compound & symmetry & functional & E$_{g}$ (r2SCAN+SOC) [eV] \\
\hline
YRb$_{2}$CsBr$_{6}$ & P2$_{1}$/c & r2SCAN with spin–orbit coupling & 4.85 \\